DFT results

AuYTe2 [Amm2, orthorhombic]; r2SCAN+SOC (remark: The undoped crystal's own electrons and holes change the coefficient by 10 μV/K or more up to 10²¹ per cm³ at 300 K, up to 10²¹ at 600 K and up to 10²¹ at 900 K, and the second set's often at heavier doping and lower temperature too. Those values, of which some even have their sign reversed, hang on the overlap, and on giving electrons and holes the same relaxation time. r2SCAN can close a real gap. HSE06 gives these bands no gap); Seebeck coefficient at zero doping and 300 K with 1/τ(E) ∝ DOS(E) -3 μV K⁻¹; Seebeck coefficient at zero doping and 600 K with 1/τ(E) ∝ DOS(E) -6 μV K⁻¹; Seebeck coefficient at zero doping and 900 K with 1/τ(E) ∝ DOS(E) -11 μV K⁻¹
Pbam PbZrO3(011) on P42/mmc PtS(110); r2SCAN+rVV10; separation work 0.980 J/m2; minimum distance across the interface d_min 2.06 Å; interface dipole potential -0.802 eV
SnCaSr [F-43m, cubic], (110) face, 13.6 Å film; r2SCAN meta-GGA; E_vac − E_CBM 2.74 eV
Ba2AgF8 [Immm]; r2SCAN meta-GGA (remark: without LO-TO splitting); highest phonon wavenumber at q = 0 (without LO–TO splitting) 580 cm^-1
Fe2(S2)(SO4)2·22H2O [P-1, triclinic]; r2SCAN+rVV10; shear modulus μ 9 GPa; E 24 GPa
MgNa2Te2 [Ibam, orthorhombic]; r2SCAN+rVV10; E_hull 15 meV/atom; cohesive energy per atom 2.89 eV per atom; ρ 3.53 g cm⁻³; ΔE_f with SOC -1.064 eV per atom
In5IrRh4 [P4/mmm, tetragonal]; r2SCAN meta-GGA; unscreened Drude plasma energy 5.10 eV; unscreened plasma energy (minimum over polarisation directions) 4.65 eV; lowest bulk plasmon energy 11.93 eV; opaque-surface solar absorptance α_sol 45 %; T_vis of a 10 nm film 31 %; bandwidth of hyperbolic dispersion 0.00 eV
Sr2SbBr [R-3m], temperature: 900, bands: hse06, carriers: holes, doping: 19; AMSET without the carriers' screening of phonons (r2SCAN's bands fitted to HSE06's, without spin-orbit coupling); S (AMSET, p = 10¹⁹ cm⁻³, T = 900 K) 591 μV K⁻¹; peak thermoelectric power factor (PF) for holes calculated with AMSET at 900 K 6.1 μW/(cm K²); maximum p-type power factor along the best axis at 900 K from AMSET 9.2 μW/(cm K²); AMSET p-type PF_best/PF_worst at 900 K and the optimal doping for the best axis 71.3; dimensionless figure of merit at 900 K, optimized over hole concentration, for an assumed phonon thermal conductivity 0.45
Sc4SiSe3 [I4/mmm, tetragonal]; r2SCAN meta-GGA; single-axis rms displacement u_rms (Sc, 0 K) 0.048 Å; single-axis rms displacement u_rms (Si, 0 K) 0.048 Å; single-axis rms displacement u_rms (Se, 0 K) 0.040 Å
Zn3RhSr4 [Pmm2, orthorhombic]; r2SCAN meta-GGA; average partial charge on strontium by Bader partitioning 1.23 e; average partial charge on rhodium by Bader partitioning -1.75 e; average partial charge on zinc by Bader partitioning -1.06 e
Pt2BaSi2 [Fddd, orthorhombic]; r2SCAN meta-GGA; formation energy -0.95 eV per atom
SnAg2BeSe4 [I-4, tetragonal]; r2SCAN meta-GGA; lowest optical-branch frequency at the BZ center (negative for an imaginary mode) 27.62 cm^-1; isotropic average of the lattice thermal conductivity tensor at room temperature 0.948 W/m·K; phonon thermal conductivity along the c-axis at room temperature 0.800 W/m·K; average lattice thermal conductivity of the isotopically pure crystal at room temperature 0.950 W/m·K